First-principles data

[r2SCAN+rVV10] Cs2YGaI6 [Fm-3m, #225]: main component Vzz of the EFG tensor at Cs = 0.00 ×10²¹ V/m², main component Vzz of the EFG tensor at Y = 0.00 ×10²¹ V/m², main component Vzz of the EFG tensor at Ga = 0.00 ×10²¹ V/m², main component Vzz of the EFG tensor at I = 19.0 ×10²¹ V/m², EFG asymmetry parameter η at the I site = 0.00, I NQCC (absolute value) = 316 MHz
[r2SCAN+U] Ca3CoScO6 [R-3c, #167], at 600 K: median MFP of heat-carrying phonons = 8.4 nm, median speed of heat-carrying phonons = 4.2 km s⁻¹, median phonon lifetime (heat-carrying modes) = 2.0 ps
[DFT (r2SCAN)] Zr2Be2Cd [Cmmm, #65]: Drude plasma energy ħΩ_p = 3.48 eV, rms band velocity at the Fermi level = 4.04 ×10⁵ m/s, interconnect figure of merit ρλ = 17.3 ×10⁻¹⁶ Ω m², lowest Drude plasma frequency = 1.99 eV, max. plasma freq. = 4.79 eV, product of resistivity and electron mean free path along the most favourable axis = 9.29 ×10⁻¹⁶ Ω m²
[DFT-PBEsol] SrCdIn [C2/m] (remark: without LO-TO splitting): highest optical phonon frequency at Γ = 141 cm⁻¹